Computed values

With r²SCAN, we obtain for ScHf2Zr4 (R-3m) (remark: metallic, and in good metals electrons carry most of the heat) a bulk over shear modulus of 2.08, a longitudinal sound speed of 4.38 km/s, a transverse sound speed of 2.37 km/s, a mean sound speed of 2.64 km/s, a Debye temperature of 275 K and a minimum lattice thermal conductivity of 0.62 W/(m K).

Calculations on Rh2Ca2Sr3 (#12) with r²SCAN (remark: metallic, and in good metals electrons carry most of the heat) yield a bulk over shear modulus of 1.98, a longitudinal sound speed of 3.32 km/s, a transverse sound speed of 1.82 km/s, a mean sound speed of 2.03 km/s, a Debye temperature of 190 K and a minimum lattice thermal conductivity of 0.38 W/(m K).

With r²SCAN, we obtain for GaIr2LaSi (#129) (remark: metallic, and in good metals electrons carry most of the heat) a bulk over shear modulus of 3.22, a longitudinal sound speed of 4.50 km/s, a transverse sound speed of 2.11 km/s, a mean sound speed of 2.38 km/s, a Debye temperature of 269 K and a minimum lattice thermal conductivity of 0.70 W/(m K).

Calculations on Ta3B2P (#194) with r²SCAN (remark: metallic, and in good metals electrons carry most of the heat) yield a bulk over shear modulus of 1.48, a longitudinal sound speed of 6.07 km/s, a transverse sound speed of 3.62 km/s, a mean sound speed of 4.01 km/s, a Debye temperature of 503 K and a minimum lattice thermal conductivity of 1.3 W/(m K).

With r²SCAN, we obtain for YBaGe4N7 (#186) a bulk over shear modulus of 1.70, a longitudinal sound speed of 6.95 km/s, a transverse sound speed of 3.99 km/s, a mean sound speed of 4.43 km/s, a Debye temperature of 553 K and a minimum lattice thermal conductivity of 1.5 W/(m K).

With r²SCAN, we obtain for Rh2FeMo (#139) (remark: metallic, and in good metals electrons carry most of the heat) a bulk over shear modulus of 2.10, a longitudinal sound speed of 6.14 km/s, a transverse sound speed of 3.32 km/s, a mean sound speed of 3.70 km/s, a Debye temperature of 460 K and a minimum lattice thermal conductivity of 1.2 W/(m K).

With r2SCAN+rVV10, we obtain for LaPoCl (P4/nmm) a bulk over shear modulus of 2.03, a longitudinal sound speed of 3.67 km/s, a transverse sound speed of 2.00 km/s, a mean sound speed of 2.23 km/s, a Debye temperature of 215 K and a minimum lattice thermal conductivity of 0.45 W/(m K).

Calculations on GeIrSe4 (#12) with r2SCAN+rVV10 (remark: metallic, and in good metals electrons carry most of the heat) yield a bulk over shear modulus of 2.78, a longitudinal sound speed of 3.15 km/s, a transverse sound speed of 1.56 km/s, a mean sound speed of 1.75 km/s, a Debye temperature of 187 K and a minimum lattice thermal conductivity of 0.45 W/(m K).